Crystal	Symmetry	Method	Result
C14H14BrNO5	P21	r2SCAN+rVV10	magnitude of C_Q(Br) 538 MHz; Br NQR frequency ν_NQR (highest line) 269 MHz
AlMn6Ge	Pm-3	DFT (r2SCAN)	magnitude of C_Q(Al) 1.64 MHz; Al NQR frequency ν_NQR (highest line) 0.492 MHz; principal EFG component V_zz at the Ge site -0.99 ×10²¹ V/m²; electric field gradient asymmetry η at the germanium nucleus 0.00; magnitude of C_Q(Ge) 4.70 MHz; Ge NQR frequency ν_NQR (highest line) 0.784 MHz
SrNiZn2Ga	P4/mmm	DFT (r2SCAN)	magnitude of C_Q(Ni) 3.37 MHz; Ni NQR frequency ν_NQR (highest line) 1.68 MHz; principal EFG component V_zz at the Zn site -10.9 ×10²¹ V/m²; electric field gradient asymmetry η at the zinc nucleus 0.02; magnitude of C_Q(Zn) 32.2 MHz; Zn NQR frequency ν_NQR (highest line) 9.66 MHz